{"formula": "NiCu3O6", "sg": "Cmmm", "case": "(021) surface plane", "xc": "RPBE", "remark": "relaxed again to an a axis 7% longer than its try's", "energy of oxygen adsorption with the revised Perdew–Burke–Ernzerhof (RPBE) functional [eV]": 2.15}
{"formula": "Pt2Se3", "sg": "R-3m", "case": "(0001) surface", "xc": "RPBE", "energy of oxygen adsorption with the revised Perdew–Burke–Ernzerhof (RPBE) functional [eV]": 2.45, "RPBE adsorption energy of OH [eV]": 1.98, "RPBE adsorption energy of O relative to that of OH [eV]": 0.47}
{"formula": "Hg2Pd6Sb", "sg": "Cmmm", "case": "(010) surface plane", "xc": "RPBE", "energy of oxygen adsorption with the revised Perdew–Burke–Ernzerhof (RPBE) functional [eV]": 2.59, "RPBE adsorption energy of OOH [eV]": 4.36, "RPBE adsorption energy of O relative to that of OOH [eV]": -1.77}